First-principles data

Task: estimate the DFT-PBE result for NiMnSb2O6 (space group P2_1/c, no. 14).
Answer: unit-cell volume (20 atoms) 243.8 Å³

Task: estimate the PET-OMat-S (machine-learned potential) result for bct Sn (space group I4/mmm, no. 139).
Answer: unit-cell volume (2 atoms) 55.74 Å³

Task: estimate the DFT-PBEsol result for Hf3SiO (space group Cmcm, no. 63).
Answer: conventional cell volume (Z = 4) 310.4 Å³

Q: What does r²SCAN+rVV10 give for C24H16O4 (space group C2, no. 5)?
A: The conventional cell volume (Z = 2) is 791.1 Å³.

Task: estimate the r²SCAN+U+rVV10 result for K3Cu2Cl6 (space group Immm, no. 71).
Answer: unit-cell volume 543.4 Å³, number of atoms in the cell 22 and volume per atom 24.70 Å³

Q: What does DFT-PBE give for K3AgCl4 (space group Pm-3m, no. 221)?
A: The unit-cell volume (8 atoms) is 233.6 Å³ and the volume per atom is 29.20 Å³.

Q: What does AM05 give for SrO (space group P4_2/mnm, no. 136)?
A: The unit cell volume is 180.0 Å³ and the number of atoms in the cell is 8.

Task: estimate the DFT-PBE result for CdP2 (space group Pna21).
Answer: volume of the unit cell (12 atoms) 287.2 Å³